Calculated properties

r²SCAN gives Al2EuPdPt in P4/nmm a volume of 19.2 Å³/atom.